Simulation summary

* Zn2HfSnO6 in R3: r²SCAN-L cell volume (hexagonal axes) 347.8 Å³, number of atoms in the cell 30, volume per atom 11.59 Å³
* BaRuO3 in P21/m, #11: hybrid DFT (HSE06) cell volume (Z = 2) 137.4 Å³
* Hf4C3N in R-3m, #166: MACE-MPA-0 (machine-learned potential) cell volume (hexagonal axes) 295.5 Å³, number of formula units Z 3, volume per atom 12.31 Å³
* TiPdS2 in R-3m, #166: SOGGA cell volume (hexagonal axes) 202.2 Å³, number of formula units Z 3, volume per atom 16.85 Å³
* zinc-blende InP in F-43m: revPBE cell volume (Z = 4) 216.2 Å³
* Mg5Sb2Br4 in C2, #5: r²SCAN+rVV10 cell volume 706.6 Å³, number of atoms in the cell 22
* α-quartz-type GaAsO4: DFT (PBEsol) cell volume 248.9 Å³, number of atoms in the cell 18
* CsTlF3 in Pm-3m, #221: DFT (PBEsol) cell volume (5 atoms) 105.3 Å³
* Ca3InO in Pm-3m, #221: BEEF-vdW cell volume 119.6 Å³, number of formula units Z 1, volume per atom 23.92 Å³
* PdBi2 in P31m: MACE-MPA-0 (machine-learned potential) cell volume (Z = 3) 237.3 Å³
* C54-TiSi2: DFT (LDA) cell volume (24 atoms) 325.7 Å³, volume per atom 13.57 Å³
* BaYF5 in P-1: DFT (r2SCAN) cell volume (Z = 6) 619.1 Å³, volume per atom 14.74 Å³
* LaNbO4 in I41/a, #88: PET-OMat-S (machine-learned potential) cell volume (24 atoms) 348.3 Å³
* RbCeOSe in Pmm2: DFT (r2SCAN) cell volume 126.6 Å³, number of formula units Z 1
* VRh in Cmmm, #65: SevenNet-l3i5 (machine-learned potential) cell volume (8 atoms) 110.0 Å³
* MgZn3Te4 in P3m1, #156: BLYP cell volume (8 atoms) 261.5 Å³